Computed values

FeZrTe (iron zirconium telluride) [No. 216]
functional: r²SCAN, of the electrons alone
refractive index: 4.314
birefringence: 0.000

RbAgTa2O6 [R3m]
functional: r²SCAN, of the electrons alone
refractive index: 2.308
birefringence: 0.021

K3LiS2O8 [No. 164]
functional: r²SCAN, of the electrons alone, at long wavelengths
refractive index: 1.530
birefringence: 0.011

BCN [No. 156]
functional: r²SCAN, of the electrons alone
refractive index: 2.228
birefringence: 0.037

KF3 [I4/mcm]
functional: r²SCAN, of the electrons alone
refractive index: 1.579
birefringence: 0.360

YCuTe2 (yttrium copper telluride) [No. 156]
functional: r²SCAN, of the electrons alone, at long wavelengths
refractive index: 3.255
birefringence: 0.036

RbSbS2 [No. 15]
functional: r²SCAN, of the electrons alone
refractive index: 2.150

Li2LaO3H [No. 11]
functional: r²SCAN, of the electrons alone, at long wavelengths
refractive index: 1.803
birefringence: 0.186

CsTaB2O6 [Cm]
functional: r²SCAN, of the electrons alone, at long wavelengths
refractive index: 1.796
birefringence: 0.033

RaB2C2 [No. 140]
functional: r²SCAN, of the electrons alone, at long wavelengths
refractive index: 3.730
birefringence: 1.371

Li2Mg2HfSe5 (lithium magnesium hafnium selenide) [No. 12]
functional: r²SCAN, of the electrons alone
refractive index: 2.640
birefringence: 0.129

Sr2Na2TeS4 [No. 12]
functional: r²SCAN, of the electrons alone, at long wavelengths
refractive index: 2.302
birefringence: 0.567

TlIO3 [No. 160]
functional: r²SCAN, of the electrons alone, at long wavelengths
refractive index: 2.067
birefringence: 0.159
measured: TlIO3 (phase not stated): refractive index 2.04 (at 532 nm, in the basal plane, 298 K)

Li2BaW2O8 (lithium barium tungsten oxide) [No. 147]
functional: r²SCAN, of the electrons alone, at long wavelengths
refractive index: 1.629
birefringence: 0.009

CsGaO2 (cesium gallium oxide) [No. 15]
functional: r²SCAN, of the electrons alone, at long wavelengths
refractive index: 1.660
birefringence: 0.115

CsAuO (cesium gold oxide) [No. 139]
functional: r²SCAN, of the electrons alone, at long wavelengths
refractive index: 1.939
birefringence: 0.221

KLiPb2Te3 (potassium lithium lead telluride) [No. 160]
functional: r²SCAN, of the electrons alone, at long wavelengths
refractive index: 3.072
birefringence: 0.718

CsLuInF7 [P4mm]
functional: r²SCAN, of the electrons alone, at long wavelengths
refractive index: 1.442
birefringence: 0.000

Bi2ZnPdO6 (bismuth zinc palladium oxide) [No. 14]
functional: r²SCAN, of the electrons alone, at long wavelengths
refractive index: 2.970
birefringence: 0.323

NaLiTa2O4 (sodium lithium tantalum oxide) [No. 160]
functional: r²SCAN, of the electrons alone, at long wavelengths
refractive index: 2.660
birefringence: 1.126

LiPaF6 (lithium protactinium fluoride) [No. 225]
functional: r²SCAN, of the electrons alone, at long wavelengths
refractive index: 1.410
birefringence: 0.000

K2ZnF4 (potassium zinc fluoride) [No. 139]
functional: r²SCAN, of the electrons alone, at long wavelengths
refractive index: 1.449
birefringence: 0.008

TlI3 (thallium iodide) [No. 12]
functional: r²SCAN, of the electrons alone, at long wavelengths
refractive index: 2.937
birefringence: 2.313

Li3TlF6 (lithium thallium fluoride) [No. 165]
functional: r²SCAN, of the electrons alone, at long wavelengths
refractive index: 1.534
birefringence: 0.046